{"formula": "PbHgBr₄", "sg": "C2/m", "xc": "r²SCAN+rVV10", "avg. Bader vol. (Pb) [Å3]": 25.2, "avg. Bader vol. (Hg) [Å3]": 21.5, "avg. Bader vol. (Br) [Å3]": 36.5}